ilmenite-type ZnSiO3 [R-3, No. 148]
functional: PBEsol+U
volume of the unit cell (hexagonal axes, 30 atoms): 257.1 Å³

SrGeS3 [R32, No. 155]
functional: MACE-MPA-0 (machine-learned potential)
unit cell volume (hexagonal axes): 724.6 Å³
number of formula units Z: 6

Be2BPN4 [Pmn21]
functional: r²SCAN
conventional cell volume (16 atoms): 115.5 Å³

TiNbSiGe [Pmm2, No. 25]
functional: PBEsol
volume of the unit cell (4 atoms): 61.88 Å³

Ta2Mn3Ir [P63/mmc, No. 194]
functional: r²SCAN
unit cell volume: 173.2 Å³
number of formula units Z: 2
volume per atom: 14.43 Å³

C8H12O2 [P-1, No. 2]
functional: r²SCAN+rVV10
unit-cell volume (44 atoms): 347.6 Å³
volume per atom: 7.900 Å³

ZrOSe [I-4m2, No. 119]
functional: PBEsol
cell volume V (Z = 4): 237.9 Å³

alpha-GaO(OH) [Pnma, No. 62]
functional: r²SCAN
conventional cell volume: 131.2 Å³
number of formula units Z: 4

Mg8V5O16 [P1, No. 1]
functional: r²SCAN
cell volume (Z = 1): 292.6 Å³
volume per atom: 10.09 Å³

Li2WCl6 [C2/m, No. 12]
functional: r²SCAN+rVV10
conventional cell volume: 398.5 Å³
number of formula units Z: 2
volume per atom: 22.14 Å³

MgZnO2 [R3m]
functional: LDA
cell volume (hexagonal axes, 12 atoms): 136.2 Å³

pyrite-type MgSe2
functional: LAK
volume of the conventional unit cell (Z = 4): 277.8 Å³

UTeO6 [R-3, No. 148]
functional: r²SCAN
unit cell volume (hexagonal axes): 348.5 Å³
number of formula units Z: 3
volume per atom: 14.52 Å³

LiI [P63mc, No. 186]
functional: rSCAN
cell volume (Z = 2): 133.2 Å³
volume per atom: 33.29 Å³

Sb2ScAlO6 [R3m]
functional: LDA
unit cell volume (hexagonal axes, Z = 3): 371.6 Å³
volume per atom: 12.39 Å³

CePaO4 [R-3m, No. 166]
functional: r²SCAN
volume of the conventional unit cell (hexagonal axes, 18 atoms): 249.3 Å³
volume per atom: 13.85 Å³

AgMg3Se4 [Pm-3m, No. 221]
functional: r²SCAN+rVV10
unit-cell volume: 162.4 Å³
number of formula units Z: 1

PtPd3 [P-6m2]
functional: PBEsol
cell volume (4 atoms): 58.71 Å³

In3YSb2Te6 [Cm]
functional: MACE-MPA-0 (machine-learned potential)
volume of the unit cell: 833.7 Å³
number of formula units Z: 2

Tl4BiCl7 [C2/m, No. 12]
functional: r²SCAN+rVV10
conventional cell volume: 730.3 Å³
number of formula units Z: 2

Tl2Nb3TeS6 [P-62m]
functional: r²SCAN
conventional cell volume: 270.5 Å³
number of formula units Z: 1
volume per atom: 22.54 Å³

Ga4As3Bi [P-4m2, No. 115]
functional: SevenNet-l3i5 (machine-learned potential)
unit cell volume: 208.1 Å³
number of atoms in the cell: 8

ZrCo2Zn [Fm-3m, No. 225]
functional: r²SCAN
cell volume (Z = 4): 213.8 Å³

Sc4AsSeS2 [Cmmm]
functional: r²SCAN
cell volume: 308.1 Å³
number of atoms in the cell: 16

ordered Hf0.5Zr0.5N [P3m1, No. 156]
functional: PBE
unit cell volume: 190.5 Å³
number of atoms in the cell: 16
volume per atom: 11.91 Å³

Cs2Pb2PaS6 [C2/m, No. 12]
functional: r²SCAN+rVV10
unit cell volume (22 atoms): 713.9 Å³

B2NP [R3m]
functional: PET-OMAD-S (machine-learned potential)
unit cell volume (hexagonal axes): 104.2 Å³
number of formula units Z: 3

CaCuScS3 [Pnma, No. 62]
functional: r²SCAN
unit cell volume (Z = 4): 461.8 Å³

TaW2Mo [P2/m, No. 10]
functional: EAM (force field)
unit cell volume: 65.11 Å³
number of atoms in the cell: 4
volume per atom: 16.28 Å³

LaPd2As2 [I4/mmm, No. 139]
functional: r²SCAN
cell volume V (Z = 2): 195.7 Å³
volume per atom: 19.57 Å³

vacancy-ordered double perovskite Cs2SnI6
functional: PBE
unit cell volume: 1747 Å³
number of formula units Z: 4
volume per atom: 48.54 Å³

Re2CuAl [Pmmm]
functional: MACE-MPA-0 (machine-learned potential)
unit cell volume (Z = 1): 56.27 Å³